Computed values

* Ta₃WMo₂ [P4/mmm, #123]: DFT (r2SCAN) real part of the dielectric function at 633 nm -3.1, imaginary relative permittivity (2nk) at 633 nm 15
* CaZn [Pnma, #62]: DFT (r2SCAN) real part of the dielectric function at 633 nm -11, imaginary relative permittivity (2nk) at 633 nm 7.9
* TaMnB₄ [P6/mmm, #191]: DFT (r2SCAN) real part of the dielectric function at 633 nm 0.86, imaginary relative permittivity (2nk) at 633 nm 17
* Sc₁₁Pt₄Al₉ [Cmmm, #65]: DFT (r2SCAN) real part of the dielectric function at 633 nm -0.04, imaginary relative permittivity (2nk) at 633 nm 24
* Ce₆Pd₆P₁₇ [I-43m, #217]: DFT (r2SCAN) real part of the dielectric function at 633 nm 16, imaginary relative permittivity (2nk) at 633 nm 15
* TiPd4Al3 [R-3m]: DFT (r2SCAN) real part of the dielectric function at 633 nm -7.3, imaginary relative permittivity (2nk) at 633 nm 19
* Th2OsInPb [P21/m]: DFT (r2SCAN) real part of the dielectric function at 633 nm -4.0, imaginary relative permittivity (2nk) at 633 nm 21
* Zn₂InGa₃ [C2/m, #12]: DFT (r2SCAN) real part of the dielectric function at 633 nm -29, imaginary relative permittivity (2nk) at 633 nm 38
* Cu4AuZn [P21/m]: DFT (r2SCAN) real part of the dielectric function at 633 nm -16, imaginary relative permittivity (2nk) at 633 nm 9.3
* BaZnAsO [P-3m1, #164]: DFT (r2SCAN) real part of the dielectric function at 633 nm 8.5, imaginary relative permittivity (2nk) at 633 nm 3.0
* MgRhIr2 [Imm2]: DFT (r2SCAN) real part of the dielectric function at 633 nm -8.1, imaginary relative permittivity (2nk) at 633 nm 34
* ScPdAgAl [F-43m]: DFT (r2SCAN) real part of the dielectric function at 633 nm -6.7, imaginary relative permittivity (2nk) at 633 nm 7.6
* Mg₄RuGa₅ [I4mm, #107]: DFT (r2SCAN) real part of the dielectric function at 633 nm -8.0, imaginary relative permittivity (2nk) at 633 nm 32
* Ta₃Al₃B [Fd-3m, #227]: DFT (r2SCAN) real part of the dielectric function at 633 nm 5.7, imaginary relative permittivity (2nk) at 633 nm 24
* Ag₂BiSbTe₄ [P2/m, #10]: r2SCAN+rVV10 real part of the dielectric function at 633 nm 14, imaginary relative permittivity (2nk) at 633 nm 81
* YbGaGe [P6₃/mmc, #194]: DFT (r2SCAN) real part of the dielectric function at 633 nm 8.6, imaginary relative permittivity (2nk) at 633 nm 18